compound, symmetry, theory, result
potassium scandium selenide (KScSe2), "R-3m, no. 166", rev-vdW-DF2, "unit cell volume (hexagonal axes, Z = 3) 308.4 Å³; volume per atom 25.70 Å³"
As1 La4 Te3, "R-3m, no. 166", r2SCAN+rVV10, unit cell volume (hexagonal axes) 783.1 Å³; number of formula units Z 3
lanthanum scandium oxide (LaScO3), "P3m1, no. 156", DFT (PBE), unit cell volume 70.70 Å³; number of atoms in the cell 5
intermetallic Mo2Cr3, "I4/mmm, no. 139", r2SCAN meta-GGA, unit cell volume (10 atoms) 131.2 Å³
Cd2 S1 Se1, "C2/m, no. 12", PET-OMat-S (machine-learned potential), unit cell volume 357.7 Å³; number of formula units Z 4
Ce1 S1 Se2 Tb1, "Cmcm, no. 63", r2SCAN+rVV10, unit cell volume 517.8 Å³; number of formula units Z 4; volume per atom 25.89 Å³
intermetallic V4Mo3Co, "P4/mmm, no. 123", PET-OMat-S (machine-learned potential), unit cell volume (Z = 1) 111.5 Å³
corundum-type Ti2O3, -, r2SCAN meta-GGA, unit cell volume (hexagonal axes) 310.9 Å³; number of formula units Z 6; volume per atom 10.36 Å³
La2 N3 O1 Y2, "Pm, no. 6", BEEF-vdW, unit cell volume 131.3 Å³; number of atoms in the cell 8
lutetium ruthenium gallium carbide (LuRu2GaC), "Cmcm, no. 63", HSE06 hybrid DFT, unit cell volume (Z = 4) 296.1 Å³
intermetallic Zr3Ir, "P4/mmm, no. 123", r2SCAN meta-GGA, unit cell volume 81.28 Å³; number of atoms in the cell 4
As1 Ga1 In2 P2, "P3m1, no. 156", DFT (PBE), unit cell volume (Z = 1) 154.5 Å³; volume per atom 25.75 Å³
Cs1 S1 Sc1 Te1, "R3m, no. 160", PET-OMat-S (machine-learned potential), unit cell volume (hexagonal axes) 372.3 Å³; number of atoms in the cell 12
Sr2TiRuO6, P4/mmm, SevenNet-0 (machine-learned potential), unit cell volume (10 atoms) 123.9 Å³; volume per atom 12.39 Å³
Ge1 Ni3 Pt3 Si2, "I-4m2, no. 119", DFT (PBEsol), unit cell volume 255.6 Å³; number of atoms in the cell 18
intermetallic Sc3CoCd, "P63/mmc, no. 194", DFT (PBEsol), unit cell volume 203.0 Å³; number of atoms in the cell 10
zirconium hafnium oxide (ZrHf3O8), "Cm, no. 8", DFT (PBEsol), unit cell volume 341.3 Å³; number of formula units Z 2
Pd2Pt3Ni2, I4mm, PET-OMat-S (machine-learned potential), unit cell volume (14 atoms) 198.2 Å³
L21-Ni2TiAl, -, vdW-DF3-opt2, unit cell volume (Z = 4) 201.0 Å³; volume per atom 12.56 Å³
InAl2NAs2, I-4m2, MS2, unit cell volume 228.0 Å³; number of atoms in the cell 12
strontium calcium fluoride (SrCa2F6), "P-3m1, no. 164", r2SCAN meta-GGA, unit cell volume (9 atoms) 128.8 Å³
BaSn3, P63/mmc, PBE+D3(BJ), unit cell volume (Z = 2) 254.3 Å³; volume per atom 31.79 Å³
niobium vanadium boride (NbVB8), "C2/m, no. 12", DFT-LDA, unit cell volume 165.7 Å³; number of atoms in the cell 20
strontium manganese oxide (Sr7Mn4O13), "P21/c, no. 14", r2SCAN+U, unit cell volume (Z = 2) 676.8 Å³
γ'-MoC, "P63/mmc, no. 194", PET-OMat-S (machine-learned potential), unit cell volume (8 atoms) 83.57 Å³
intermetallic Y2InGaAl4, "P4/mmm, no. 123", HSEsol, unit cell volume 156.3 Å³; number of formula units Z 1
intermetallic NiIr3Co4, "C222, no. 21", r2SCAN+rVV10, unit cell volume (16 atoms) 194.6 Å³
intermetallic LiLa3Bi5, "P63/mcm, no. 193", DFT (PBEsol), unit cell volume (Z = 2) 522.5 Å³
Mg1 N2 Si1, "R3m, no. 160", DFT (PBE), unit cell volume (hexagonal axes) 132.9 Å³; number of atoms in the cell 12
intermetallic RhAu, "I41/amd, no. 141", r2SCAN meta-GGA, unit cell volume 125.5 Å³; number of atoms in the cell 8
PtPdSi, P4/nmm, optB86b-vdW, unit cell volume (6 atoms) 88.01 Å³; volume per atom 14.67 Å³
I1 N1 Ra1 Sr1, "R-3m, no. 166", r2SCAN+rVV10, "unit cell volume (hexagonal axes, Z = 6) 721.0 Å³; volume per atom 30.04 Å³"